formula  space group  case  lab value  theory  remark  result
amorphous Al46Hf35Si19 oxide  -  -  -  r²SCAN+rVV10  a learned potential made the glass  density (d) 5.443 g/cm3; E-modulus 128.568 GPa; mean cation coordination number 5.098; mean nearest-neighbour bond distance 1.909 Å; energy of formation ΔE$_f$ -3.325 eV/atom
HZO  Pc  pair made of a Sr atom occupying a Hf lattice site and a La atom occupying a Zr lattice site (Sr$_\text{Hf}$–La$_\text{Zr}$), ordered alloy  -  HSE06  shallow levels aren't counted  lowest charge at which the defect is stable -3 e
tetragonal CCeSi$_2$W$_2$  P4/mmm  -  -  r2SCAN  -  calculated energy band gap 0.0 eV
orthorhombic FeRu$_5$  Amm2  -  -  r2SCAN  -  ⟨V$_{Bader}$⟩(Fe) 10.4 Å³; ⟨V$_{Bader}$⟩(Ru) 13.8 Å³
L12 CuPd$_3$  -  -  -  r2SCAN  -  L* (CIELAB colour) 86; CIELAB a* (+ red, − green) 0.00; CIELAB b* 2; C*$_{ab}$ 2
cubic AgAlPdTi  F$\bar{4}$3m  -  -  HSE06  -  calculated energy band gap 0.0 eV
orthorhombic Co$_4$Ni$_5$Pt  Amm2  -  -  r2SCAN  -  E$_f$ 0.0 eV/atom
orthorhombic Au$_2$In  Cmc2$_1$  -  -  r2SCAN  -  E$_f$ -0.2 eV/atom
orthorhombic NNb$_3$Rh  Cmcm  -  -  r2SCAN  -  density of electronic states at ε$_F$ 0.76 per eV per atom
inverse spinel magnesium gallate  Imma  -  -  GW (G0W0@r²SCAN)  -  calculated energy band gap 5.5 eV
PbSiC2  Pmm2  at 1 GPa  -  r²SCAN+rVV10  -  d$_{max}$ from Pb to its first coordination shell 2.667 Å; volume strain ε$_V$ -1.996 %
Ti2Ni2InSb  I-42d  holes  -  r²SCAN + spin-orbit coupling  The undoped crystal's own electrons and holes change the coefficient by 10 μV/K or more up to 10¹⁹ per cm³ at 600 K and up to 10²⁰ at 900 K, and the second set's often at heavier doping and lower temperature too. Those values, of which some even have their sign reversed, hang on the gap, and on giving electrons and holes the same relaxation time. HSE06 gives these bands a gap of 0.60 eV  maximum PF/τ at 300 K 24 ×10¹⁰ W/(m K² s); maximum PF/τ at 600 K 45 ×10¹⁰ W/(m K² s); maximum PF/τ at 900 K 51 ×10¹⁰ W/(m K² s)
tetragonal GdNSn  P4/nmm  at a pressure of 2 GPa  -  HSEsol  -  calculated energy band gap 0.0 eV
LuV$_x$P$_{1-x}$O$_4$ (x = 0.5)  I4$_1$/amd  random-alloy phase  -  HSE06  -  calculated energy band gap 4.8 eV
chalcopyrite zinc germanium arsenide  I$\bar{4}$2d  -  band gap 1.16 eV (chalcopyrite), band gap 1.15 eV  GW (G0W0@r²SCAN)  -  calculated smallest direct gap 1.02 eV; VBM quasiparticle weight Z 0.75; spectral weight of the quasiparticle peak at the CBM 0.76; calculated band gap with SOC 0.95 eV; calculated spin-orbit-corrected direct band-gap energy 0.95 eV
tetragonal Ba$_3$CaH$_4$Mg$_4$P$_4$  I4mm  -  -  PET-OMat-S (machine-learned potential)  -  E$_f$ -0.8 eV/atom